Simulation summary

compound  symmetry  theory  unit cell volume (64 atoms) [Å³]
cubic ordered In0.5Al0.5Sb  No. 216  PET-OMat-S (machine-learned potential)  2129